Calculated properties

r²SCANh+SOC predicts that MgHgZn2Se4 (space group Cm) has a unit-cell volume of 400.7 Å³ and a number of formula units Z of 2.
PBEsol predicts that Cr3Al4 (space group I4/mmm) has a unit-cell volume of 185.1 Å³, a number of atoms in the cell of 14 and a volume per atom of 13.22 Å³.
PBE gives SrPt3As (space group P4mm) a unit-cell volume of 99.20 Å³, a number of formula units Z of 1 and a volume per atom of 19.84 Å³.
MS0 gives LaYMn2Ru2P4 (space group C222) a unit-cell volume of 313.1 Å³ and a number of atoms in the cell of 20.
r²SCAN predicts that NaLi4N (space group R-3m) has a unit-cell volume (hexagonal axes) of 324.7 Å³ and a number of atoms in the cell of 18.
r²SCAN gives Y4GaSi3 (space group Cm) a unit-cell volume of 356.1 Å³ and a number of formula units Z of 2.
r²SCAN+rVV10 predicts that C34H28N4 (space group C2/m) has a unit-cell volume of 1269 Å³ and a number of atoms in the cell of 132.
rev-vdW-DF2 predicts that rhenium hexachloride (space group P-31m) has a unit-cell volume of 165.4 Å³ and a number of formula units Z of 1.
r²SCAN predicts that Zn3MoO6 (space group P31m) has a unit-cell volume of 148.0 Å³ and a number of formula units Z of 1.
r²SCAN+rVV10 predicts that SrLa5Te6 (space group C2/m) has a unit-cell volume (24 atoms) of 818.4 Å³.
r²SCAN predicts that Eu2MgReO6 (space group P21/c) has a unit-cell volume (Z = 2) of 241.4 Å³.
PBE+D3(BJ) predicts that Mg2SbBr (space group R3m) has a unit-cell volume (hexagonal axes, 12 atoms) of 378.4 Å³ and a volume per atom of 31.53 Å³.
r²SCAN+rVV10 gives Zr4AsTe5 (space group C2/m) a unit-cell volume (Z = 2) of 546.4 Å³ and a volume per atom of 27.32 Å³.
r²SCAN+U gives GdYBi22Cu8O48 (space group P1) a unit-cell volume of 1177 Å³, a number of formula units Z of 1 and a volume per atom of 14.71 Å³.
r²SCAN predicts that ScMoF6 (space group Fm-3m) has a unit-cell volume of 534.7 Å³ and a number of formula units Z of 4.
r²SCAN+D3(BJ) predicts that C14H8S2 (space group P21/c) has a unit-cell volume (48 atoms) of 517.5 Å³ and a volume per atom of 10.78 Å³.
MS1 gives Sc3InAlN5 (space group R3m) a unit-cell volume (hexagonal axes) of 334.9 Å³ and a number of atoms in the cell of 30.
r²SCAN gives PdFeOTe (space group P4/nmm) (remark: doubtful: it relaxed to a cell whose proportions differ from the given one's by over 8%) a unit-cell volume of 137.0 Å³, a number of atoms in the cell of 8 and a volume per atom of 17.13 Å³.
PBEsol gives ordered Ge0.25Si0.75 (space group P3m1) a unit-cell volume (4 atoms) of 82.93 Å³.
PBE+U gives cubic barium titanate (space group Pm-3m) a unit-cell volume of 66.70 Å³ and a number of formula units Z of 1.
PET-MAD-S 1.6 (machine-learned potential) gives AuSn (space group R-3m) a unit-cell volume (hexagonal axes, 6 atoms) of 138.8 Å³ and a volume per atom of 23.13 Å³.
MACE-MPA-0 (machine-learned potential) gives ZrTi5 (space group P-6m2) a unit-cell volume of 109.6 Å³, a number of formula units Z of 1 and a volume per atom of 18.26 Å³.
SevenNet-l3i5 (machine-learned potential) predicts that YLuSiGeO7 (space group P1) has a unit-cell volume of 149.3 Å³, a number of formula units Z of 1 and a volume per atom of 13.57 Å³.
PET-OMat-S (machine-learned potential) predicts that ordered Mo2.5W0.5Si (space group P-4m2) has a unit-cell volume of 118.6 Å³, a number of atoms in the cell of 8 and a volume per atom of 14.82 Å³.